compound & symmetry & method & result \\
\hline
V2Te & P4/nmm & r2SCAN+D3(BJ) & a-axis lattice constant 3.214 Å; c-axis lattice parameter 10.36 Å; theoretical density 7.123 g cm⁻³; average nearest-neighbor distance 2.659 Å \\
SnGa2ZnO6 & R3 & DFT-HSE06 & formation energy from the elements -1.77 eV per atom \\
ZnBiO2Cl & P2_1/m & r2SCAN shifted to the HSE06 gap+SOC & n(589 nm) at 22° from the a axis 2.08; RI at 589 nm (along b) 2.15; RI at 589 nm (21° from the c axis) 2.15 \\
MnSbTe4 & C2/m & r2SCAN+rVV10 & mean Bader charge on manganese atoms 0.87 e; mean Bader charge on antimony atoms 0.55 e; mean Bader charge on tellurium atoms -0.36 e \\